BaAg2RbTe4 in I4mm | r2SCAN meta-GGA | total magnetic moment: 0.00 μB/formula unit
Ca5VP4 in C2/m | r2SCAN meta-GGA | total magnetic moment: 0.00 μB/formula unit
Pt3Co2 in R-3m | r2SCAN meta-GGA (remark: other calculations of this phase find no net moment) | total magnetic moment: 4.75 μB/formula unit
SrLaVO4 in Cmcm | HSE06 hybrid DFT (remark: another spin order may be lower) | total magnetic moment: 2.00 μB/formula unit
NiBa3O4 in R-3c | vdW-DF | total magnetic moment: 2.0 μB/formula unit
ZnK2Se2 in Ibam | r2SCAN+rVV10 | total magnetic moment: 0.00 μB/formula unit
TiZr2 in Pnma | r2SCAN meta-GGA | total magnetic moment: 0.00 μB/formula unit
Ti2TaO6 in P-31m | HSE06 hybrid DFT | total magnetic moment: 1.00 μB/formula unit
Ti2V2O9 in C2/m | r2SCAN+rVV10 | total magnetic moment: 0.00 μB/formula unit
Nb3CrS6 in P6322 | r2SCAN meta-GGA | total magnetic moment: 3.02 μB/formula unit
B9C3N8 in C2/m | r2SCAN meta-GGA | total magnetic moment: 0.00 μB/formula unit
ULi2Br6 in P-31c | HSE06+D3(BJ) (remark: not the ground state) | total magnetic moment: 2.00 μB/formula unit
Zn2CdCa2S5 in I-4m2 | r2SCAN meta-GGA | total magnetic moment: 0.00 μB/formula unit
Cr3LiO8 in Pnnm | DFT (PBEsol) (remark: not the ground state) | total magnetic moment: 3.0 μB/formula unit
quadruple perovskite Mn4Cu3SmO12 | r2SCAN meta-GGA (remark: 4f moments left out) | total magnetic moment: 10.0 μB/formula unit
Cu15VLa16Sb32 in I-42m | r2SCAN+rVV10 | total magnetic moment: 0.00 μB/formula unit
CrAuS2 in R-3m | DFT (PBE) (remark: other calculations of this phase find no net moment) | total magnetic moment: 3.0 μB/formula unit
TaTl3Se4 in I-43m | DFT (PBE) | total magnetic moment: 0.00 μB/formula unit
MoSn3Te8 in P3m1 | HSE12 (remark: doubtful; another spin order may be lower) | total magnetic moment: 2.22 μB/formula unit
Zr2CH in P3m1 | DFT (PBE) | total magnetic moment: 0.45 μB/formula unit
Bi2Se3 in R-3c | r2SCAN+D4 | total magnetic moment: 0.00 μB/formula unit
CsC9 in P6/mmm | r2SCAN meta-GGA | total magnetic moment: 0.00 μB/formula unit
Pt3NbTa2 in Pmma | r2SCAN meta-GGA | total magnetic moment: 0.00 μB/formula unit
GdSi in Pnma | r2SCAN meta-GGA (remark: the magnetic order is undecided) | total magnetic moment: 0.00 μB/formula unit
HfNbTiGeO8 in P222 | rev-vdW-DF2 (remark: doubtful: a missing or small moment may come from starting with too little spin, or none) | total magnetic moment: 0.46 μB/formula unit
FeB2 in Pmmn | r2SCAN meta-GGA | total magnetic moment: 0.00 μB/formula unit
Co4SiGe in Pmc21 | DFT (PBE) (remark: another spin order may be lower) | total magnetic moment: 1.31 μB/formula unit
LuGdO3 in P3m1 | r2SCAN meta-GGA (remark: another spin order may be lower) | total magnetic moment: 7.0 μB/formula unit
MoCrYN4 in Imm2 | r2SCAN meta-GGA | total magnetic moment: 0.00 μB/formula unit
NiCoMnSi in F-43m | r2SCAN meta-GGA | total magnetic moment: 5.9 μB/formula unit
Tc4Al6Sm6Sr9O35 in Immm | r2SCAN meta-GGA (remark: 4f moments left out) | total magnetic moment: 0.00 μB/formula unit
Sn2Cu2Sr3P4 in R-3m | r2SCAN+rVV10 | total magnetic moment: 0.00 μB/formula unit